formula, symmetry, case, theory, remark, result
monoclinic Sc2V3O8(100) surface, No. 12, 14.9 Å thick layer, PBEsol, -, work function 1.81 eV
tetragonal AgCd2GaSe4, No. 82, -, r²SCAN+rVV10, doubtful: it includes the strain energy of another functional's geometry, formation energy -0.60 eV/atom
tetragonal CsLiCdS2, No. 119, -, PBEsol+D3(BJ), -, electron effective mass 0.25 m_e
orthorhombic La2Ir5Ga4, No. 69, -, r2SCAN, -, width of hyperbolic range 0.00 eV; mean interband ε2 from 800 to 2500 nm 46